Calculated properties

[r²SCAN+rVV10] Rb3S8TlW2 in P-3m1: Vzz at the Tl nucleus = -5.30 ×10²¹ V/m², thallium electric field gradient (EFG) asymmetry parameter = 0.00, Vzz at the W nucleus = -5.37 ×10²¹ V/m², tungsten electric field gradient (EFG) asymmetry parameter = 0.00
[r²SCAN+rVV10] Ho2MgSe4 in Fd-3m, at 600 K: 50% thermal conductivity accumulation frequency at 100 nm grain size = 39 1/cm, 90% thermal conductivity accumulation frequency at 100 nm grain size = 105 1/cm
[r²SCAN+U and HSE06] Ba3Fe2O9Te in P63mc: maximum squared thickness-shear coupling factor = 2.3 %, highest transverse thin-film piezoelectric coefficient e31,f = 0.49 C/m², largest energy harvesting figure of merit e31,f²/ε = 1.2 GPa
[r2SCAN] PdPtY2 in P21/m: Vzz at the Pd nucleus = -6.95 ×10²¹ V/m², palladium electric field gradient (EFG) asymmetry parameter = 0.29, unsigned quadrupole coupling constant (QCC) of Pd = 111 MHz, highest Pd NQR frequency = 32.7 MHz
[evGW@r²SCAN] Br3K2Rb in P-3m1: calculated Eg^dir = 7.878 eV
[r2SCAN] CaF4La2S2 in I4/mmm: elastic modulus c11 = 163 GPa, elastic modulus c12 = 64.9 GPa, elastic modulus c13 = 64.0 GPa, elastic modulus c33 = 144 GPa, elastic modulus c44 = 43.4 GPa, elastic modulus c66 = 62.0 GPa
[r²SCAN+SOC] BiScO3 in Pcca: spin splitting ΔEVB = 0.00 meV, VB spin-splitting coefficient α = 0.00 eV Å, spin splitting of the conduction band = 0.00 meV, linear spin-splitting coefficient of the conduction band = 0.00 eV Å
[r2SCAN] HgNiO in Cmmm: cell volume per atom = 15.2 Å³/atom
[r2SCAN] BaCa3Ge2 in Pmc21: Ba RMS displacement per axis at 0 K = 0.043 angstrom, Ca RMS displacement per axis at 0 K = 0.059 angstrom, Ge RMS displacement per axis at 0 K = 0.048 angstrom
[r²SCAN+rVV10] amorphous HfMgOx (Hf:Mg = 50:50) (remark: a learned potential made the glass): density ρ = 6.98 g/cm³
[MGGAC] Al5As3P2 in I-4m2, +2% biaxial strain parallel to (110): calculated energy gap = 2.07 eV
[r²SCAN+rVV10] C16H20CuN4O6 in P-1: depth of the opposite-spin VBM below the overall VBM = 0.14 eV, width of the fully spin-polarized energy window above the CBM = 1.13 eV